{"formula": "rubidium tin bromide RbSn₂Br₅", "sg": "I4/mcm", "xc": "optB88-vdW", "unit cell volume (Z = 4) [Å³]": 1028}
{"formula": "Ta35AgTe5Se5", "sg": "P4", "xc": "r2SCAN+rVV10", "unit cell volume (Z = 1) [Å³]": 919.5}
{"formula": "neodymium monoantimonide", "sg": "I4/mmm", "xc": "DFT-r2SCAN", "unit-cell volume [Å³]": 132.2, "number of formula units Z": 2}
{"formula": "O₂₅PV₉", "sg": "I4̄", "xc": "DFT-r2SCAN", "volume of the unit cell [Å³]": 794.5, "number of atoms in the cell": 70}
{"formula": "titanium rhodium zinc germanide TiRh₄Zn₂Ge", "sg": "I4mm", "xc": "DFT-r2SCAN", "volume of the unit cell [Å³]": 436.0, "number of formula units Z": 4}
{"formula": "yttrium orthotantalate", "sg": "P4̄m2", "xc": "RPBE", "volume of the unit cell [Å³]": 71.51, "number of formula units Z": 1, "volume per atom [Å³]": 11.92}
{"formula": "Sr-Ni-Pt-Sn compound SrNiPtSn₂", "sg": "P4/nmm", "xc": "DFT-r2SCAN", "unit cell volume (Z = 2) [Å³]": 221.1}
{"formula": "Pt-Al compound Pt₃Al₄", "sg": "C2/m", "xc": "DFT-PBE", "cell volume (14 atoms) [Å³]": 248.6, "volume per atom [Å³]": 17.76}
{"formula": "CuCoO2", "sg": "P63/mmc", "xc": "r2SCAN+U", "cell volume [Å³]": 78.72, "number of formula units Z": 2, "volume per atom [Å³]": 9.840}
{"formula": "potassium manganese zinc arsenide KMn₂Zn₂As₃", "sg": "R3̄m", "xc": "DFT-r2SCAN", "unit cell volume (hexagonal axes, 24 atoms) [Å³]": 525.1, "volume per atom [Å³]": 21.88}
{"formula": "iridium thallium aluminum boride Ir₄Tl₄AlB", "sg": "C2/m", "xc": "DFT-PBEsol", "unit-cell volume (Z = 2) [Å³]": 349.0}
{"formula": "AsGa₂P", "sg": "P3m1", "xc": "PET-MAD-S 1.6 (machine-learned potential)", "volume of the unit cell [Å³]": 86.02, "number of formula units Z": 1}
{"formula": "AsSSi", "sg": "P222₁", "xc": "HSE06+D3", "volume of the conventional unit cell (12 atoms) [Å³]": 257.5, "volume per atom [Å³]": 21.46}
{"formula": "CdZnO2", "sg": "P-4m2", "xc": "DFT (LDA)", "cell volume V [Å³]": 105.2, "number of atoms in the cell": 8}
{"formula": "Cs3VTe4", "sg": "Cmc21", "xc": "r2SCAN+rVV10", "volume of the unit cell [Å³]": 1458, "number of formula units Z": 4}
{"formula": "ruthenium palladium silicide RuPdSi₄", "sg": "R3̄m", "xc": "DFT-PBE", "unit cell volume (hexagonal axes) [Å³]": 282.7, "number of atoms in the cell": 18}
{"formula": "CaHMgP", "sg": "P4/nmm", "xc": "TPSSh", "unit-cell volume (8 atoms) [Å³]": 139.2}
{"formula": "C₈H₇KO₂Se", "sg": "P2₁/c", "xc": "r2SCAN+rVV10", "conventional cell volume (76 atoms) [Å³]": 866.4}
{"formula": "TiAl3-type Pt₃Ta", "xc": "r2SCAN+rVV10", "unit cell volume [Å³]": 123.4, "number of atoms in the cell": 8, "volume per atom [Å³]": 15.43}
{"formula": "strontium zirconium trioxide", "sg": "Pnma", "xc": "DFT-PBEsol", "unit-cell volume [Å³]": 273.4, "number of formula units Z": 4}
{"formula": "niobium(III) nitride", "sg": "I4₁md", "xc": "DFT-PBE", "cell volume (8 atoms) [Å³]": 87.50, "volume per atom [Å³]": 10.94}
{"formula": "magnesium aluminum boride MgAl₂B₆", "sg": "P6/mmm", "xc": "DFT-r2SCAN", "unit cell volume (9 atoms) [Å³]": 78.19}
{"formula": "Kr", "sg": "Fm-3m", "xc": "DFT (LDA)", "unit cell volume [Å³]": 150.9, "number of atoms in the cell": 4}
{"formula": "AsINb", "sg": "P6̄m2", "xc": "rev-vdW-DF2", "unit cell volume [Å³]": 140.8, "number of atoms in the cell": 6}